* BaInSi2Ge (space group Imm2, orthorhombic): DFT (r2SCAN) volume per atom 24.7 Å³/atom
* lithium iridium hydride Li3IrH4 (space group Cmcm, orthorhombic): DFT (r2SCAN) m*h,a 0.093 m₀, m*h,∥c 17 m₀, hole eff. mass (b direction) 25 m₀
* uranium cobalt silicide U2Co3Si (space group P6_3/mmc, hexagonal): DFT (PBEsol) magnetic moment per atom 0.04 Bohr magnetons per atom
* Y2TiPt3Ga4 (space group P-4m2): DFT (r2SCAN) bulk modulus 127 GPa
* strontium lanthanum iron oxide Sr2LaFeO6 (space group Fm-3m, cubic): PBEsol+U (remark: not the ground state; without LO-TO splitting) highest phonon wavenumber at q = 0 (without LO–TO splitting) 699 cm-1
* amorphous (SnO2)0.69(WO3)0.16(ZnO)0.15: r²SCAN+rVV10 (remark: a learned potential made the glass; this method failed its lab check; its conductivities tend to be low) Allen–Feldman (AF) thermal conductivity at T = 300 K 0.689 W m-1 K-1, heat diffusivity at 300 K 0.294 mm²/s
* intermetallic CaIn4Ga2 (space group Cmmm, orthorhombic): DFT (r2SCAN) plasma frequency ωp 5.81 eV, vF,rms 8.35 ×10⁵ m/s, ρ·λ 13.2 ×10⁻¹⁶ Ω m², lowest plasma frequency ωp 5.58 eV, largest principal plasma frequency 6.10 eV, product of resistivity and electron mean free path along the most favourable axis 12.1 ×10⁻¹⁶ Ω m²
* Sr2Pd3ZnGe4 (space group P-4m2): DFT (r2SCAN) imaginary part of the dielectric constant due to interband transitions at 0.5 eV 61, imaginary part of the dielectric constant due to interband transitions at 0.75 eV 39, imaginary part of the dielectric constant due to interband transitions at 1 eV 26, imaginary part of the dielectric constant due to interband transitions at 1.25 eV 20, imaginary part of the dielectric constant due to interband transitions at 1.5 eV 19, imaginary part of the dielectric constant due to interband transitions at 2 eV 10
* manganese chromium oxide Mn13Cr3O32 (space group C2/m, monoclinic): r²SCAN+U E_hull 106 meV per atom, density ρ 4.33 g/cm^3
* ZrTiGe2O8 (space group Cm): DFT (r2SCAN) calculated maximum gap around the Fermi energy 3.519 eV, calculated HOMO-LUMO gap 3.519 eV
* ordered MgSn0.5Ge0.5P2 (space group I-4, tetragonal): DFT (r2SCAN) 1D u_rms(Mg) at 298 K 0.109 angstrom, 1D u_rms(Sn) at 298 K 0.092 angstrom, 1D u_rms(Ge) at 298 K 0.088 angstrom, 1D u_rms(P) at 298 K 0.095 angstrom
* Ca2Au2Bi (space group Cmmm): r²SCAN+rVV10 reflectance at a wavelength of 450 nm 47 %, reflectance at a wavelength of 550 nm 43 %, reflectance at a wavelength of 633 nm 54 %, reflectance at a wavelength of 650 nm 55 %
* Pb(001) in contact with VC(001) (rock salt structure): r²SCAN+rVV10 separation work 0.920 J/m^2, W_adh (upper limit 2 × metal surface energy) 0.922 J/m^2, Young–Dupré contact angle 12.3 deg, separation between the metal and substrate slabs 2.67 angstrom
* lithium platinum rhodium oxide Li3PtRh3O8 (space group R-3m, rhombohedral): hybrid DFT (HSE06) calculated band-gap energy 3.29 eV
* 2H-MoS2 (space group P6_3/mmc, hexagonal), Na_Mo center: DD-RSH-CAM zero-phonon line for hole capture in charge state -2 0.96 eV, dFC (hole capture, initial charge state -2) 0.04 eV, luminescence band maximum for radiative capture of a hole by the defect with charge -2 0.92 eV, full width at half maximum of the emission band at 300 K for hole capture at charge -2 0.11 eV
* iron indium silicide Fe2InSi (space group P4/mmm, tetragonal), non-spin-polarized: TM volume per atom 12.5 Å³/atom
* FeGa2Se3S (space group P1): DFT (r2SCAN) elastic shear modulus 24.6 GPa, Young's modulus E 61.9 GPa, negative ratio of transverse to axial strain 0.26, density ρ 4.66 g/cm^3, bulk modulus B 42.8 GPa, universal anisotropy index A^U 1.1
* magnesium titanium oxide MgTi11O20 (space group Cm, monoclinic): r²SCAN+U m*_DOS (electrons) 6.2 m₀, CB effective density of states at 300 K 3.9e+20 cm⁻³, ΔE to next CB (same spin) 0.02 eV, effective hole mass 8.4 m₀, valence band DOS mass 10 m₀, valence-band effective DOS at 300 K 8e+20 cm⁻³
* PtSc4Se2S (space group P2/m, monoclinic): DFT (r2SCAN) ⟨q_Bader⟩(Pt) -2.19 e, ⟨q_Bader⟩(Sc) 1.66 e, ⟨q_Bader⟩(Se) -1.44 e, ⟨q_Bader⟩(S) -1.56 e
* SiTe (space group Cmc21), neutral Te vacancy, Te-rich: DFT (r2SCAN) E_f 1.67 eV
* CrSn(PO4)2 (space group P21/m): r²SCAN+U mean onsite force constant of the chromium atoms 198 N/m, mean onsite force constant of the tin atoms 410 N/m, mean onsite force constant of the phosphorus atoms 994 N/m, mean onsite force constant of the oxygen atoms 349 N/m
* NbPt12Ga3 (space group P4/mmm): DFT (r2SCAN) elastic shear modulus 83.5 GPa, Young's modulus E 224 GPa, negative ratio of transverse to axial strain 0.34, density ρ 18.1 g/cm^3, bulk modulus B 241 GPa, universal anisotropy index A^U 0.14
* W2Ga2Al7, (010) film, about 12 Å thick (on the ordered crystal's own axes): hybrid DFT (HSE06) calculated band-gap energy 0.00 eV
* Cr3GeC2 (space group P63/mmc): DFT (r2SCAN) C 2p orbital occupancy per atom 3.3, DOS-weighted average of E − EF over occupied C 2p states -4.27 eV
* scandium vanadium antimonide ScVSb (space group Pnma, orthorhombic), (1 0 0)-oriented surface, thickness t = 10.7 Å: DFT (r2SCAN) (remark: doubtful) calculated band-gap energy 0.00 eV
* gamma-InSe (space group R3m, rhombohedral), ultrathin sheet, number of layers: 1: r²SCAN+D3(BJ) cleavage energy Ecl 0.25 J/m^2
* SrCaZnSb2 (space group Cmc21): r²SCAN+rVV10 E_hull 0.0 meV per atom, cohesive energy (E_coh) 3.30 eV/atom, density ρ 4.96 g/cm^3, ΔEf with SOC -1.009 eV/atom
* intermetallic Mo2Co3Ir3 (space group Amm2, orthorhombic): DFT (r2SCAN) plasma frequency ωp 2.57 eV, vF,rms 2.34 ×10⁵ m/s, ρ·λ 19.6 ×10⁻¹⁶ Ω m², lowest plasma frequency ωp 2.28 eV, largest principal plasma frequency 2.81 eV, product of resistivity and electron mean free path along the most favourable axis 15.9 ×10⁻¹⁶ Ω m²
* HfPt2S4Se2 (space group P-3m1): rVV10 volume per atom 21.6 Å³/atom
* SrCaCuGe2Si (space group Fmmm): DFT (r2SCAN) Vzz at the Sr nucleus 0.78 ×10²¹ V/m², EFG asymmetry parameter η at the Sr site 0.37, modulus of the strontium nuclear quadrupole coupling e²Qq/h 5.72 MHz, position of the highest-frequency peak in the strontium NQR spectrum 0.942 MHz, Vzz at the Ca nucleus -0.24 ×10²¹ V/m², EFG asymmetry parameter η at the Ca site 0.74
* intermetallic Mn2Co (space group Pnma, orthorhombic): DFT (r2SCAN) maximum integrated spin magnetization within an atomic sphere 3.43 Bohr magnetons, mean spin splitting ⟨ΔEs⟩ of the filled bands (topmost 1 eV) 0.054 eV, splitting between spin-up and spin-down bands averaged over the bottom 1 eV of empty states 0.062 eV, maximum spin polarisation of the current 20 %, energy by which the best altermagnetic configuration is favored over the best non-altermagnetic one 59 meV per magnetic atom
* HgMg3S3Te (space group P3m1): MACE-MPA-0 (machine-learned potential) shear modulus (VRH average) 15.24 GPa, E_VRH 41.22 GPa, elastic stiffness c11 68.08 GPa, elastic stiffness c12 37.03 GPa, elastic stiffness c13 33.50 GPa, elastic stiffness c33 74.48 GPa